* PbB2O3F2 (P31m): r2SCAN+rVV10 computed least direct gap 6.09 eV
* AgFeS2 (R3m): DFT (r2SCAN) computed least direct gap 0.43 eV